DFT results

r2SCAN+U predicts that Mn4VO5 (P21/m) has a ρ of 5.41 g/cc and an E$_{hull}$ (compound itself excluded from the hull) of 32 meV atom⁻¹.

Experimentally, CrF4 (amorphous) has a density of 2.89 g/cm³. r2SCAN+U+rVV10 gives alpha-chromium tetrafluoride a ρ of 3.57 g/cc and an E$_{hull}$ (compound itself excluded from the hull) of 9 meV atom⁻¹.

r2SCAN meta-GGA gives VW$_{4}$ intermetallic (I4/m) a ρ of 17.01 g/cc, an E$_{hull}$ (compound itself excluded from the hull) of 4 meV atom⁻¹, an energy of cohesion of 7.38 eV/atom and a density of states at the Fermi energy of 0.38 per eV per atom.

r2SCAN+rVV10 predicts that Mn$_{2}$IBr$_{2}$F (Cm) has a ρ of 4.79 g/cc, an E$_{hull}$ (compound itself excluded from the hull) of 109 meV atom⁻¹ and an energy of cohesion of 3.47 eV/atom.

DFT (PBE) gives Co$_{2}$GaAl$_{5}$ intermetallic (P-6m2) a ρ of 4.73 g/cc, an E$_{hull}$ (compound itself excluded from the hull) of 38 meV atom⁻¹, an energy of cohesion of 4.09 eV/atom and a density of states at the Fermi energy of 0.20 per eV per atom.

r2SCAN meta-GGA gives U$_{2}$NiC$_{2}$ (uranium nickel carbide) (I4/mmm) a ρ of 12.73 g/cc, an E$_{hull}$ (compound itself excluded from the hull) of -11 meV atom⁻¹, an energy of cohesion of 6.45 eV/atom and a density of states at the Fermi energy of 0.48 per eV per atom.

Experimentally, unstrained LaS (Fm-3m) has a density of 5660 kg/m³, or 5.66 g/cm³. DFT (PBEsol) gives rock-salt lanthanum monosulfide (+3% (001) biaxial strain) a ρ of 5.504 g/cc, a mean nearest-neighbour distance of 2.885 angstrom, a shortest S–neighbor distance in the first coordination shell of 2.885 angstrom, a longest S bond length in the first coordination shell of 2.990 angstrom and a perpendicular strain ε$_{⊥}$ along the (001) normal of -0.627 %.

r2SCAN meta-GGA predicts that KBaF3 (R3c, No. 161) has a ρ of 3.55 g/cc and an energy of cohesion of 4.70 eV/atom.

r2SCAN+rVV10 gives Sr$_{4}$Cd$_{3}$Se$_{7}$ (strontium cadmium selenide) (R3) a ρ of 5.41 g/cc, an E$_{hull}$ (compound itself excluded from the hull) of 81 meV atom⁻¹ and an energy of cohesion of 3.79 eV/atom.

r2SCAN+rVV10 gives TlAcTe$_{2}$ (thallium actinium telluride) (Fm-3m) a ρ of 8.60 g/cc, an E$_{hull}$ (compound itself excluded from the hull) of 85 meV atom⁻¹ and an energy of cohesion of 4.07 eV/atom.

r2SCAN+rVV10 gives CsAs$_{4}$O$_{6}$Cl (P6/mmm) a ρ of 4.16 g/cc, an E$_{hull}$ (compound itself excluded from the hull) of -21 meV atom⁻¹ and an energy of cohesion of 4.11 eV/atom.

r2SCAN meta-GGA predicts that Ba$_{5}$Zn$_{2}$Ga$_{3}$Pb intermetallic (P-6m2) has a ρ of 5.84 g/cc, an E$_{hull}$ (compound itself excluded from the hull) of 13 meV atom⁻¹, an energy of cohesion of 2.73 eV/atom and a density of states at the Fermi energy of 0.17 per eV per atom.

r2SCAN+U predicts that Co$_{4}$Fe$_{5}$Ga$_{3}$O$_{16}$ (cobalt iron gallium oxide) (Pm) has a ρ of 5.50 g/cc and an E$_{hull}$ (compound itself excluded from the hull) of 28 meV atom⁻¹.

Experimentally, KH (Fm-3m) has a density of 1.43 g/cm³ (B1) and a cohesive energy of 1.89 eV per atom. r2SCAN+rVV10 predicts that NaCl-type potassium hydride has a ρ of 1.50 g/cc, an E$_{hull}$ (compound itself excluded from the hull) of -92 meV atom⁻¹ and an energy of cohesion of 1.94 eV/atom.

r2SCAN+U gives LiCrVF$_{6}$ (lithium chromium vanadium fluoride) (P312) a ρ of 3.68 g/cc.

DFT (PBE) gives Ca$_{2}$Pd$_{2}$Cd intermetallic (Immm) a ρ of 5.80 g/cc, an E$_{hull}$ (compound itself excluded from the hull) of -34 meV atom⁻¹, an energy of cohesion of 3.06 eV/atom and a density of states at the Fermi energy of 0.43 per eV per atom.